Calculated properties

Crystal & Space group & Theory & Offset of the lowest direct gap above the band gap calculated with DD-RSH-CAM [eV] \\
\hline
AgGa3As2Se2 & P-4m2 & DD-RSH-CAM with spin-orbit coupling & 0.00 \\
CuBSeS & I212121 & DD-RSH-CAM with spin-orbit coupling & 0.01 \\